First-principles data

DFT (PBE) predicts that Hf2TaFe3Sb3 (Imm2, No. 44) has a total magnetic moment per formula unit of 1.99 μ_B.